Simulation summary

According to r²SCAN, monoclinic Ca₃La₂Pd₂ (C2/c) has a volume of the conventional unit cell (Z = 4) of 873.3 Å³.
At the r2SCAN+SOC level, trigonal In₅AlSb₆ (P3m1) shows a cell volume V of 410.3 Å³, a number of atoms in the cell of 12 and a volume per atom of 34.19 Å³.
According to optB88-vdW, beta-K3AlF6 (I4/m) has a conventional cell volume of 1520 Å³ and a number of formula units Z of 10.
At the PET-OMAD-S (machine-learned potential) level, RhAl3 (Pm-3n) shows a cell volume (8 atoms) of 115.4 Å³ and a volume per atom of 14.42 Å³.
According to r²SCAN, tetragonal Na₂BaSiO₄ (I-42m) has a unit-cell volume of 225.0 Å³ and a number of formula units Z of 2.
According to HSE06, trigonal Ir₇Ni₂ (P-31m) has a unit cell volume (9 atoms) of 120.1 Å³.
At the r²SCAN level, rock-salt ZnS (Fm-3m) shows a cell volume (8 atoms) of 129.8 Å³ and a volume per atom of 16.22 Å³.
According to SevenNet-0 (machine-learned potential), hexagonal Sc₃Ti₃FeBiSb (P-6) has a unit cell volume of 181.2 Å³ and a number of atoms in the cell of 9.
At the SevenNet-0 (machine-learned potential) level, CrRu3 (P63/mmc) shows a unit cell volume (8 atoms) of 108.2 Å³.
According to SCAN, tetragonal VGeAs (I4mm) has a unit cell volume (6 atoms) of 86.35 Å³.
At the GGA-PBEsol level, Bi2LaGaO6 (R3) shows a unit-cell volume (hexagonal axes, 30 atoms) of 439.0 Å³ and a volume per atom of 14.63 Å³.
According to r²SCAN, LiSrAs (P-6m2) has a volume of the conventional unit cell of 215.1 Å³ and a number of atoms in the cell of 9.
According to HSE06, tetragonal Ta₄Al (I4/m) has a volume of the unit cell of 178.7 Å³ and a number of atoms in the cell of 10.
According to HSE06, trigonal RbNaCdF₆ (P312) has a cell volume V (Z = 1) of 176.2 Å³ and a volume per atom of 19.58 Å³.
According to PET-OMat-S (machine-learned potential), trigonal Ca₂MgIn₆ (P-3m1) has a unit cell volume (9 atoms) of 246.1 Å³ and a volume per atom of 27.34 Å³.
According to r²SCAN, monoclinic Ca₅CdO₆ (P2/m) has a unit cell volume of 165.0 Å³, a number of atoms in the cell of 12 and a volume per atom of 13.75 Å³.